- ZrNbMo2 (P2/m): DFT (PBE) conventional cell volume 70.99 Å³, number of formula units Z 1
- Li4Pd2HF (P-6m2): DFT (r2SCAN) conventional cell volume (Z = 1) 87.68 Å³
- PbSn$_4$SeTe$_4$ (R3m): r2SCAN+rVV10 conventional cell volume (hexagonal axes) 938.6 Å³, number of atoms in the cell 30
- Ta2WTe6 (C2/m): r2SCAN+rVV10 conventional cell volume (Z = 2) 479.5 Å³
- In$_2$ZnGeN$_4$ (Pc): DFT (r2SCAN) conventional cell volume (Z = 2) 213.6 Å³
- Ag3Ir (P-6m2): PET-OMat-S (machine-learned potential) conventional cell volume (Z = 1) 66.39 Å³
- WCrCoCaSe$_6$ (P$\bar{1}$): DFT (r2SCAN) conventional cell volume 1752 Å³, number of formula units Z 8
- CoLaGe$_2$ (Cmmm): DFT (r2SCAN) conventional cell volume (16 atoms) 310.7 Å³
- V$_7$NbC$_8$ (P3m1): DFT (LDA) conventional cell volume 154.6 Å³, number of formula units Z 1
- Co$_2$CdGe (Fm$\bar{3}$m): SCAN conventional cell volume 212.9 Å³, number of atoms in the cell 16
- In$_2$Ca$_3$Si$_3$O$_{12}$ garnet: DFT (r2SCAN) conventional cell volume 1875 Å³, number of formula units Z 8
- Ga$_3$MgY (I$\bar{4}$m2): DFT (r2SCAN) conventional cell volume (Z = 2) 196.7 Å³
- t-elemental selenium: r2SCAN+D4 conventional cell volume 82.09 Å³, number of atoms in the cell 3
- GaInNa$_2$Se$_4$ (I$\bar{4}$): PET-MAD-S 1.6 (machine-learned potential) conventional cell volume 455.2 Å³, number of formula units Z 2
- LaCoO3 (R-3c): MS2 conventional cell volume (hexagonal axes) 328.5 Å³, number of atoms in the cell 30
- Ta$_2$HfC$_3$ (P$\bar{3}$m1): DFT (PBE) conventional cell volume (6 atoms) 69.69 Å³
- MgGeSb$_2$ (I$\bar{4}$2d): r2SCAN+rVV10 conventional cell volume (Z = 4) 496.6 Å³
- CaNaAt$_3$ (P6$_3$/mmc): optB88-vdW conventional cell volume (Z = 2) 477.2 Å³
- SnCaO$_2$ (P4mm): rev-vdW-DF2 conventional cell volume (Z = 1) 70.07 Å³, volume per atom 17.52 Å³
- Nb$_4$HfC$_2$N$_3$ (R3m): DFT (PBE) conventional cell volume (hexagonal axes, 30 atoms) 339.1 Å³
- TeSe$_2$ (C2): r2SCAN+D3(BJ) conventional cell volume 174.1 Å³, number of atoms in the cell 6
- GeSi3 (Cmme): DFT (PBEsol) conventional cell volume 349.5 Å³, number of formula units Z 4, volume per atom 21.84 Å³
- NbMn$_3$RbO$_9$ (Pmn2$_1$): PBE+U conventional cell volume (Z = 2) 361.2 Å³
- Ga$_2$Ag$_4$Sr$_3$ (C2/m): DFT (r2SCAN) conventional cell volume (Z = 2) 461.3 Å³